First-principles data

monoclinic Bi2MgHfO6 in P2_1/c, monoclinic / DFT-r2SCAN / energy separation ΔE to the next valence band: 0.00 eV